Computed values

[r²SCAN+rVV10 with HSE06 band edges] AsS2 in P21, #4, arsenic vacancy (VAs), 2a site at (0.27, 0.28, 0.94) (remark: From another starting structure this defect rearranged the whole cell, so a lower form exists, its energies are upper limits, and its levels may be wrong): trap level Et − Ev (+/-) = 1.08 eV, trap depth Ec − Et (+/-) = 0.97 eV
[HSE06] β-Ga2O3 in C2/m, S on O's site next to Zn on Ga's site (remark: S_O–Zn_Ga(+5) can rearrange into a lower defect; S_O–Zn_Ga(+5) has rearranged away from the named sites; S_O–Zn_Ga(+5) may not be converged; the host may rearrange around S_O–Zn_Ga(+5)): trap level Et − Ev (5+/3+) = 1.44 eV, trap depth Ec − Et (5+/3+) = 2.75 eV
[HSE06] ordered Cd0.5Zn0.5SiP2 in I-4, #82, substitutional carbon on the phosphorus site (CP): trap level Et − Ev (+/-) = 0.14 eV, trap depth Ec − Et (+/-) = 1.99 eV
[HSE06] MgHfN2 in I41/amd, #141, substitutional oxygen on the nitrogen site (ON): trap level Et − Ev (+/0) = 1.78 eV, trap depth Ec − Et (+/0) = 0.00 eV
[r²SCAN+rVV10 with HSE06 band edges] cubic antiperovskite Sr3SnO, substitutional nitrogen on the tin site (NSn) (remark: further charges may be stable): trap level Et − Ev (+/0) = 0.12 eV, trap depth Ec − Et (+/0) = 0.04 eV
[HSE06] Cu6NbVTe8 in P-42m, Te vacancy, site 4n at 0.25 0.25 0.37 (remark: further charges may be stable): trap level Et − Ev (+/0) = 0.82 eV, trap depth Ec − Et (+/0) = 0.53 eV
[r²SCAN] amorphous LaAlO3, interstitial Ag, mean over sites (remark: the same calculation in HSE06 failed its lab check; a learned potential made the glass): trap level Et − Ev (2+/+) = 0.28 eV, trap level Et − Ev (+/0) = 3.26 eV, trap level Et − Ev (0/-) = 2.84 eV, trap level Et − Ev (+/-) = 3.05 eV
[HSE06] LiInMo3O8 in P3m1, #156, indium-on-molybdenum antisite (InMo) (remark: further charges may be stable): trap level Et − Ev (+/0) = 1.19 eV, trap depth Ec − Et (+/0) = 1.50 eV, trap level Et − Ev (0/-) = 2.03 eV, trap depth Ec − Et (0/-) = 0.65 eV
[PBE0] monoclinic ZrO2 in P21/c, Y on Zr's site next to a vacancy of O: trap level Et − Ev (+/0) = 4.25 eV, trap level Et − Ev (0/-) = 4.86 eV
[HSE06] ordered Mg0.25Cd0.75Se in P-43m, #215, selenium-on-cadmium antisite (SeCd): trap level Et − Ev (-/2-) = 1.95 eV, trap depth Ec − Et (-/2-) = 0.08 eV
[HSE06] Ca8AsP3I4 in R-3m, #166, iodine vacancy (VI), 9d: 0.5, 0, 0.5: trap level Et − Ev (+/0) = 1.45 eV, trap depth Ec − Et (+/0) = 0.82 eV
[HSE06] MgO (magnesium oxide) in Fm-3m, #225, titanium interstitial (Ti_{i}) (remark: further charges may be stable): trap level Et − Ev (+/0) = 5.90 eV, trap depth Ec − Et (+/0) = 0.64 eV
[HSE06] sodalite-type Mg4P6N12S, native sulfur interstitial (S_{i}): trap level Et − Ev (+/0) = 0.94 eV, trap depth Ec − Et (+/0) = 5.41 eV, trap level Et − Ev (0/-) = 4.53 eV, trap depth Ec − Et (0/-) = 1.82 eV, trap level Et − Ev (-/2-) = 4.81 eV, trap depth Ec − Et (-/2-) = 1.55 eV
[r²SCAN+rVV10 with HSE06 band edges] HfSnS3 in Pnma, Sn on S's site, site 4c at 0.17 0.25 0.49 (remark: further charges may be stable): trap level Et − Ev (4+/3+) = 0.54 eV, trap depth Ec − Et (4+/3+) = 1.13 eV, trap level Et − Ev (3+/2+) = 0.64 eV, trap depth Ec − Et (3+/2+) = 1.03 eV, trap level Et − Ev (2+/+) = 0.85 eV, trap depth Ec − Et (2+/+) = 0.82 eV
[r²SCAN with HSE06 band edges] ordered BaZr0.75Ti0.25O3 in I4mm, #107, zirconium vacancy (VZr), 2a site at (0, 0, 0.25) (remark: By its imaginary polar vibration the perfect crystal would distort at 0 K, and these numbers are for the undistorted form): trap level Et − Ev (0/4-) = 1.30 eV, trap depth Ec − Et (0/4-) = 2.85 eV
[r²SCAN with HSE06 band edges] LiNb3O8 (lithium triniobate) in Cmcm, #63, substitutional nitrogen on the oxygen site (NO), Wyckoff 4c, x = 0, y = 0.79, z = 0.25: trap level Et − Ev (+/0) = 1.08 eV, trap depth Ec − Et (+/0) = 3.07 eV, trap level Et − Ev (0/-) = 1.56 eV, trap depth Ec − Et (0/-) = 2.59 eV
[HSE06] zircon-type scandium arsenate in I41/amd, #141, substitutional silicon on the arsenic site (SiAs) (remark: further charges may be stable): trap level Et − Ev (+/0) = 0.40 eV, trap depth Ec − Et (+/0) = 5.60 eV, trap level Et − Ev (0/-) = 1.00 eV, trap depth Ec − Et (0/-) = 5.01 eV
[r²SCAN+rVV10 with HSE06 band edges] BiSe2 (bismuth diselenide) in C2/m, #12, substitutional nitrogen on the selenium site (NSe), 4i site at (0.42, 0, 0.04): trap level Et − Ev (3+/2+) = 0.14 eV, trap depth Ec − Et (3+/2+) = 0.65 eV, trap level Et − Ev (2+/+) = 0.20 eV, trap depth Ec − Et (2+/+) = 0.60 eV, trap level Et − Ev (+/0) = 0.25 eV, trap depth Ec − Et (+/0) = 0.54 eV
[r²SCAN] w-aluminum nitride, hafnium–titanium complex (HfAl–TiAl): trap level Et − Ev (2+/+) = 2.48 eV, trap level Et − Ev (+/0) = 3.54 eV, trap level Et − Ev (0/-) = 4.39 eV
[DD-RSH-CAM] CaSc2S4 in Pnma, Li on Ca's site (remark: further charges may be stable): trap level Et − Ev (0/-) = 0.13 eV, trap depth Ec − Et (0/-) = 2.54 eV
[r²SCAN with HSE06 band edges] ordered In0.75Ga0.25P in P-43m, #215, native phosphorus interstitial (P_{i}): trap level Et − Ev (+/0) = 1.02 eV, trap depth Ec − Et (+/0) = 0.55 eV, trap level Et − Ev (0/-) = 1.35 eV, trap depth Ec − Et (0/-) = 0.22 eV
[r²SCAN with HSE06 band edges] SrBi6O4(PO4)4 in P-1, F on O's site, site 2i at 0.32 0.91 0.9 (remark: further charges may be stable): trap level Et − Ev (+/-) = 3.79 eV, trap depth Ec − Et (+/-) = 1.15 eV
[HSE06] hexagonal antiperovskite Ba3SbN in P63/mmc, C on Sb's site: trap level Et − Ev (2+/+) = 0.14 eV, trap depth Ec − Et (2+/+) = 1.30 eV, trap level Et − Ev (+/0) = 0.54 eV, trap depth Ec − Et (+/0) = 0.89 eV, trap level Et − Ev (0/-) = 0.97 eV, trap depth Ec − Et (0/-) = 0.46 eV
[HSE06] K2AgSbS4 in Pnn2, #34, hydrogen interstitial (H_{i}): trap level Et − Ev (+/-) = 1.02 eV, trap depth Ec − Et (+/-) = 1.18 eV
[r²SCAN with HSE06 band edges] rutile (titanium dioxide), substitutional sulfur on the oxygen site (SO) (remark: further charges may be stable): trap level Et − Ev (4+/0) = 2.14 eV, trap depth Ec − Et (4+/0) = 1.24 eV
[r²SCAN with HSE06 band edges] ordered GaAs0.75P0.25 in P-43m, #215, gallium vacancy (VGa): trap level Et − Ev (3+/+) = 0.20 eV, trap depth Ec − Et (3+/+) = 1.47 eV, trap level Et − Ev (+/-) = 0.47 eV, trap depth Ec − Et (+/-) = 1.20 eV, trap level Et − Ev (-/2-) = 0.51 eV, trap depth Ec − Et (-/2-) = 1.16 eV
[DD-RSH-CAM] LN-type zinc metatitanate, native titanium interstitial (Ti_{i}): trap level Et − Ev (4+/3+) = 3.40 eV, trap depth Ec − Et (4+/3+) = 2.28 eV, trap level Et − Ev (3+/2+) = 4.07 eV, trap depth Ec − Et (3+/2+) = 1.61 eV
[HSE06] α-alumina in R-3c, #167, chlorine–vacancy complex (ClO–VAl) (remark: Cl_O–v_Al(+3) can rearrange into a lower defect; Cl_O–v_Al(+2) can rearrange into a lower defect; Cl_O–v_Al can rearrange into a lower defect): trap level Et − Ev (3+/2+) = 0.44 eV, trap depth Ec − Et (3+/2+) = 7.66 eV
[r²SCAN with HSE06 band edges] Sr2P6O17 in P21, #4, oxygen vacancy (VO), 2a site at (0.46, 0.52, 0.56) (remark: further charges may be stable): trap level Et − Ev (2+/0) = 2.61 eV, trap depth Ec − Et (2+/0) = 4.88 eV
[DD-RSH-CAM] Cu2CdGeTeS3 in Cm, #8, substitutional nitrogen on the tellurium site (NTe): trap level Et − Ev (0/-) = 0.05 eV, trap depth Ec − Et (0/-) = 1.47 eV
[HSE06] Li8Ta2O9 in P-1, #2, tantalum-on-lithium antisite (TaLi), 2i site at (0.29, 0.63, 0.05) (remark: further charges may be stable): trap level Et − Ev (-/2-) = 5.41 eV, trap depth Ec − Et (-/2-) = 0.15 eV
[HSE06] delta-germanium disulfide, substitutional aluminum on the germanium site (AlGe) (remark: further charges may be stable): trap level Et − Ev (+/0) = 0.12 eV, trap depth Ec − Et (+/0) = 3.24 eV, trap level Et − Ev (0/-) = 0.74 eV, trap depth Ec − Et (0/-) = 2.61 eV